## Mg6Se5S (No. 12), (131) facet
r²SCAN+rVV10 results
VBM depth below vacuum: 5.61 eV

## Sc2TiZnO (P4/mmm)
r²SCAN results
density of states at the Fermi level: 0.51 per eV per atom

## ordered AuSe0.5S0.5 (No. 8), negative charge carriers (e⁻)
HSE06+SOC results
Seebeck coefficient S at T = 600 K and doping concentration 1e+18 cm⁻³: -490 μV/K
Seebeck coefficient S at T = 600 K and doping concentration 1e+19 cm⁻³: -334 μV/K
Seebeck coefficient S at T = 600 K and doping concentration 1e+20 cm⁻³: -156 μV/K
Seebeck coefficient S at T = 600 K and doping concentration 1e+21 cm⁻³: -43 μV/K

## ordered K0.75Na0.25GaO2 (No. 29)
r²SCAN results
density: 3.92 g/cm³
decomposition energy ΔE_d (compound minus competing phases): 9 meV per atom
cohesive energy: 4.37 eV/atom